Calculated properties

HSE06 gives the (1 1 0) surface of Nb$_{3}$Ru$_{4}$Al (space group #123) (8.7 Å film) a calculated bandgap of 0.00 eV.